Calculated properties

## GaZn2Rh (space group P63/mmc)
r²SCAN results
enthalpy of formation: -0.37 eV per atom

## RhPt2Ge (space group P4/mmm)
r²SCAN results
enthalpy of formation: -0.28 eV per atom

## Sc2Ca2Si2O (space group I4/mmm)
r²SCAN results
ε″ (interband, 3 eV): 11
ε″ (interband, 5 eV): 5.6

## 10H-carborundum (space group P3m1), under 4 GPa
r²SCAN results
total (electronic + ionic) dielectric constant: 9.9
experimental value: SiC (6H, P63mc) at ambient pressure: static permittivity 9.7 (298 K)

## AgCs3F7 (space group P4/mbm)
r²SCAN results
number of 5p electrons per cesium atom in filled states: 5.9
mean energy of the filled cesium 5p states measured from the Fermi level: -5.65 eV
number of 4d electrons per silver atom in filled states: 8.6
mean energy of the filled silver 4d states measured from the Fermi level: -5.49 eV
number of 2p electrons per fluorine atom in filled states: 5.6
mean energy of the filled fluorine 2p states measured from the Fermi level: -2.71 eV

## potassium strontium hexanitrocuprate(II) (space group Fmmm), (001) surface plane, top layer 2 O, then SrCuN4O4, from the bulk band edges
r²SCAN results
surface ionisation energy: 5.35 eV

## Bi2HoO4Cl (space group P4/mmm), evaluated at temperature T = 600 K
r²SCAN results
κ_lat: 3.2 W m-1 K-1
isotopically pure lattice thermal conductivity: 3.2 W m-1 K-1
phonon thermal conductivity κ_ph in grains of size 100 nm: 2.8 W m-1 K-1
lattice thermal diffusivity: 1.4 mm²/s
C_V: 2.39 MJ/(m³ K)
heat-capacity-weighted mean anharmonic linewidth relative to frequency (%): 6.4

## Zn5Ag7 (space group C2/m)
r²SCAN results
volume per atom: 15.9 Å³ per atom